Calculated properties

Within r2SCAN meta-GGA, NiFe2 (P-3m1) is found to have a total spin moment per formula unit of 6.33 μB.
Cd5TeS4 (I-4m2) was studied in HSE06+D3, where its magnetic moment equals 0.00 μB/formula unit.
Zr3SrCS5 (P2/m) was studied in r2SCAN meta-GGA, where its net moment equals 0.00 μB/formula unit.
Within DFT (PBE), MgAg2Sn (Fm-3m) is found to have a total magnetic moment of 0.00 μB/formula unit.
CrLi2NaF6 (R-3) was studied in r2SCAN meta-GGA (remark: another spin order may be lower), where its total magnetic moment per formula unit equals 3.0 μ_B.
Within r2SCAN meta-GGA, Pt6Pd2Rh (C2/m) is found to have a net moment per formula unit of 0.00 μB.
Ag2NiV3O10 (Pm) was studied in r2SCAN meta-GGA (remark: another spin order may be lower), where its magnetic moment equals 2.14 μB/formula unit.
Ca4Hf3RuO12 (P4/mmm) was studied in r2SCAN meta-GGA (remark: another spin order may be lower), where its magnetic moment equals 2.14 μB per formula unit.